First-principles data

As2Sb2Te3 in R-3m
functional: r²SCAN+rVV10
volume of the unit cell (hexagonal axes): 600.8 Å³
number of formula units Z: 3

BaCaPt2Ga2 in P-3m1
functional: SevenNet-l3i5 (machine-learned potential)
volume of the unit cell: 145.8 Å³
number of formula units Z: 1

monoclinic TiPb3O5 in P2_1
functional: HSE06
volume of the unit cell (18 atoms): 339.5 Å³
volume per atom: 18.86 Å³

La2Ir2Al3 in C2/m
functional: HSE06
volume of the unit cell (14 atoms): 291.2 Å³

tetragonal Cu2AgAsTe4 in I-42m
functional: HSE06
volume of the unit cell: 451.3 Å³
number of formula units Z: 2

α-B2O3
functional: r2SCAN
volume of the unit cell: 136.8 Å³
number of atoms in the cell: 15

Sn in C2/m
functional: LDA
volume of the unit cell: 549.1 Å³
number of atoms in the cell: 16

Cd3Zn2S5 in I-4m2
functional: PBEsol
volume of the unit cell: 448.6 Å³
number of formula units Z: 2
volume per atom: 22.43 Å³

orthorhombic SnNiCu2 in Ama2
functional: PBE
volume of the unit cell: 224.1 Å³
number of formula units Z: 4
volume per atom: 14.01 Å³

BeZn3S4 in P-43m
functional: PET-OMat-S (machine-learned potential)
volume of the unit cell: 149.2 Å³
number of atoms in the cell: 8

triclinic TiTlLi2CsO4 in P-1
functional: r²SCAN+rVV10
volume of the unit cell (Z = 2): 288.0 Å³

cubic Au4Rb3Cs in Im-3m
functional: r2SCAN
volume of the unit cell: 572.6 Å³
number of formula units Z: 2

hexagonal Ni2Au3Ba in P6/mmm
functional: PBEsol
volume of the unit cell: 111.1 Å³
number of atoms in the cell: 6

tetragonal Co3Mn in P4/mmm
functional: MEAM (force field)
volume of the unit cell (Z = 1): 44.76 Å³

InAlPBi in P-4m2
functional: PET-OMAD-S (machine-learned potential)
volume of the unit cell (8 atoms): 225.4 Å³

hexagonal CuCdBa in P-6m2
functional: PBEsol
volume of the unit cell (3 atoms): 83.73 Å³